Within LDA, Ag2CaZn2 (space group I4/mmm, #139) is found to have a minimum optical phonon frequency ω_min at the Γ point (imaginary modes negative) of 102.6 1/cm. Within PET-OMat-S (machine-learned potential), MgZn3Se4 (space group Pm) is found to have a minimum optical phonon frequency ω_min at the Γ point (imaginary modes negative) of 50.89 1/cm. Within PET-OMat-S+D3(BJ) (machine-learned potential), Cl6Cu2Ge (space group R-3, #148) is found to have a minimum optical phonon frequency ω_min at the Γ point (imaginary modes negative) of 57.71 1/cm. Within BEEF-vdW, BeMgSi2As4 (space group I-42m) (on the lattice of BeMgGe2As4) is found to have a minimum optical phonon frequency ω_min at the Γ point (imaginary modes negative) of 97.45 1/cm. Cu2Nb (space group P6/mmm, #191) (at 12 GPa) was studied in PBEsol, where its minimum optical phonon frequency ω_min at the Γ point (imaginary modes negative) equals 114.6 1/cm. kesterite Cu2S4SnZn (biaxially strained by +3.6% in the (001) plane, cell otherwise fixed) was studied in PBEsol, where its minimum optical phonon frequency ω_min at the Γ point (imaginary modes negative) equals 78.00 1/cm. Within PBEsol, BaN2Si (space group I-42d, #122) is found to have a minimum optical phonon frequency ω_min at the Γ point (imaginary modes negative) of 82.76 1/cm, an average high-frequency dielectric constant of 6.186, a directionally averaged long-wavelength refractive index of 2.487 and an optical birefringence (extraordinary minus ordinary) of -0.112. rocksalt InP (space group Fm-3m, #225) (-1.5% [111] uniaxial strain) was studied in LDA, where its minimum optical phonon frequency ω_min at the Γ point (imaginary modes negative) equals 178.4 1/cm.